Li6CSe in No. 187 by SevenNet-l3i5 (machine-learned potential) => unit-cell volume (8 atoms) 112.0 Å³
Pb2SnSTeSe in No. 8 by optPBE-vdW => unit-cell volume (Z = 4) 740.8 Å³
Sr2LaAl9 in R-3m by LDA => conventional cell volume (hexagonal axes, Z = 3) 744.7 Å³
Al2PSb in R3m by HISS+SOC => conventional cell volume (hexagonal axes) 586.1 Å³, number of formula units Z 6
V3Sb4 in No. 12 by r2SCAN => volume of the unit cell (14 atoms) 315.8 Å³
InGa3P2Sb2 in No. 156 by PET-OMat-S (machine-learned potential) => unit-cell volume 214.2 Å³, number of formula units Z 1
LiAlTi2O6 in No. 146 by r2SCAN => unit cell volume (hexagonal axes) 286.2 Å³, number of atoms in the cell 30
Na4Mn7CoO16 in P2/m by PBE+U => unit-cell volume (Z = 1) 325.1 Å³
B2 YIr in No. 221 by PET-OMAD-S (machine-learned potential) => cell volume 38.73 Å³, number of atoms in the cell 2
Hf3O3N2 in Cmcm by HSE06 => volume of the conventional unit cell 447.0 Å³, number of formula units Z 4, volume per atom 13.97 Å³
HfTiO4 in P21/c by r2SCAN => conventional cell volume (12 atoms) 137.4 Å³
LiGeBr3 in No. 161 by r2SCAN+rVV10 => volume of the conventional unit cell (hexagonal axes) 828.0 Å³, number of atoms in the cell 30, volume per atom 27.60 Å³
GeSi5 in No. 44 by GFN1-xTB (tight binding) => unit cell volume 268.5 Å³, number of atoms in the cell 12
chalcopyrite copper indium disulfide in No. 122 by BEEF-vdW => unit-cell volume 356.9 Å³, number of atoms in the cell 16
Ba7Ta8O24 in No. 164 by r2SCAN => volume of the unit cell 551.1 Å³, number of formula units Z 1
Ba2Zn3In5 in No. 72 by r2SCAN => unit-cell volume 1059 Å³, number of formula units Z 4, volume per atom 26.47 Å³
CsRbV2F6 in No. 194 by r2SCAN+U => unit cell volume 671.6 Å³, number of formula units Z 4, volume per atom 16.79 Å³
Sc2Se2S in C2/m by r2SCAN => conventional cell volume (Z = 4) 463.2 Å³, volume per atom 23.16 Å³
L11 PtPd by PBE => volume of the conventional unit cell (hexagonal axes, 6 atoms) 92.42 Å³
MgScPt in No. 189 by r2SCAN => cell volume 170.0 Å³, number of atoms in the cell 9
HfPdAu in I4mm by r2SCAN => unit cell volume 105.2 Å³, number of atoms in the cell 6
CuIn2AsSe2 in I-4m2 by r2SCAN+rVV10 => volume of the unit cell (12 atoms) 306.2 Å³, volume per atom 25.52 Å³
Fe2Pd5Pt in No. 139 by PBEsol => unit cell volume (16 atoms) 224.6 Å³
BaGeO2Te in Ima2 by r2SCAN+rVV10 => unit cell volume (Z = 4) 488.6 Å³, volume per atom 24.43 Å³
Cs2ZrCl4Br2 in No. 12 by PBEsol => unit cell volume (Z = 2) 572.7 Å³
LiBa2CuP2 in P-6m2 by PET-OMat-S (machine-learned potential) => volume of the unit cell 147.9 Å³, number of formula units Z 1, volume per atom 24.64 Å³
ScMo2O6 in P21 by r2SCAN+U => conventional cell volume 209.3 Å³, number of atoms in the cell 18
Mo3Cr2 in No. 123 by PBEsol => cell volume (10 atoms) 137.2 Å³
Ga2SnGeS6 in Fdd2 by MS2 => cell volume V 3888 Å³, number of formula units Z 16
Ba2Cu3O4Cl2 in No. 139 by SCAN => unit cell volume (22 atoms) 423.9 Å³, volume per atom 19.27 Å³
strontium metatantalate in No. 62 by PBE => cell volume 486.7 Å³, number of atoms in the cell 36
Co2NiCu3Sn6 in No. 148 by PBEsol => unit cell volume (hexagonal axes) 623.8 Å³, number of atoms in the cell 36, volume per atom 17.33 Å³